Simulation summary

rhombohedral Ta2Ti2SrBa2NaO12 [R-3m, No. 166] by r2SCAN => a-axis plasma energy ħω_p 2.12 eV, plasma frequency along the b axis 2.12 eV, plasma frequency ωp along c 0.38 eV
hexagonal InAuO2 [P63/mmc, No. 194] by r2SCAN => crystal density 9.68 g/cc, decomposition energy ΔEd (compound minus competing phases) 26 meV/atom, atomization energy per atom 4.05 eV atom⁻¹